First-principles data

formula	space group	method	result
Ga6AlN2As5	Cm	PBE	cell volume V 549.4 Å³; number of formula units Z 2
HoThSbO2	P4/nmm	r2SCAN	conventional cell volume 198.3 Å³; number of formula units Z 2; volume per atom 19.83 Å³
CaPtZn	P63/mmc	r2SCAN	cell volume V 124.4 Å³; number of atoms in the cell 6
KTmZrSe4	P-1	r2SCAN+rVV10	unit cell volume (Z = 2) 422.2 Å³
Cu2ZnSi2	C2/m	r2SCAN	unit-cell volume (Z = 2) 145.6 Å³; volume per atom 14.56 Å³
Ti3Ta2N6	I-4m2	PBEsol	cell volume V (22 atoms) 215.4 Å³; volume per atom 9.790 Å³
CaPdCl4	I4/mcm	r2SCAN	cell volume 561.4 Å³; number of atoms in the cell 24
Si2Sb2TeSe5	P1	r2SCAN+D3(BJ)	volume of the conventional unit cell 274.4 Å³; number of formula units Z 1; volume per atom 27.44 Å³